DFT results

compound  symmetry  system  functional  remark  result
orthorhombic MoReSe₈W₂  Imm2  (010) biaxial strain, ε = +1%  r²SCAN+D3(BJ)  -  maximum first-shell bond length around selenium 2.583 Å; ε⊥ (normal to the (010) plane) -0.601 %
trigonal MoO₆RbSe  P312  +3% uniaxial strain parallel to [11-20]  r2SCAN  doubtful  maximum first-shell bond length around selenium 1.901 Å
MgZnSSe  P2/m  at 9 GPa  r2SCAN  -  maximum first-shell bond length around selenium 2.605 Å; (V − V0)/V0 -8.886 %